Computed values

Sc₃CoRu₂ intermetallic (Cmmm, no. 65)
functional: r²SCAN
magnetic moment per formula unit: 0.00 μB

Nb₂TiBaGe₂Sb₂ (Fmmm, no. 69)
functional: r2SCAN+rVV10
magnetic moment per formula unit: 0.00 μB

Mo₂MnVPt₄ intermetallic (Cmmm, no. 65)
functional: GGA-PBEsol
remark: another spin order may be lower
magnetic moment per formula unit: 2.24 μB

hafnium nickel antimonide (Hf₃Ni₃Sb₄) (Amm2, no. 38)
functional: r2SCAN+rVV10
magnetic moment per formula unit: 0.00 μB

lithium hexafluoroferrate(III) (Li₃FeF₆) (R3̄, no. 148)
functional: r²SCAN
remark: other calculations of this phase find no net moment
magnetic moment per formula unit: 5.0 μB

PtNi₅ intermetallic (P2/m, no. 10)
functional: r2SCAN+rVV10
remark: another spin order may be lower
magnetic moment per formula unit: 4.31 μB

rubidium strontium nickel fluoride (Rb₃SrNi₂F₉) (P3̄m1, no. 164)
functional: r2SCAN+U
magnetic moment per formula unit: 0.00 μB

rubidium potassium zinc fluoride (Rb₂KZn₂F₇) (I4/mmm, no. 139)
functional: r²SCAN
magnetic moment per formula unit: 0.00 μB